compound & space group & theory & result \\
\hline
In$_4$AgZn$_3$Zr$_4$ & No. 44 & HSE & volume of the unit cell (24 atoms) 476.4 Å³ \\
Ag$_2$Na$_2$Rb$_2$SbP & No. 6 & GGA-PBEsol & volume of the unit cell (8 atoms) 227.1 Å³ \\
nickel oxide & No. 139 & r²SCAN+rVV10 & volume of the unit cell 36.44 Å³; number of atoms in the cell 4 \\
Zr3Al & Pm-3m & MACE-MPA-0 (machine-learned potential) & volume of the unit cell 83.97 Å³; number of formula units Z 1; volume per atom 20.99 Å³ \\